DFT results

benjaminite Bi7Ag3S12 by r2SCAN+rVV10 -> volume of the unit cell 1054 Å³, number of formula units Z 2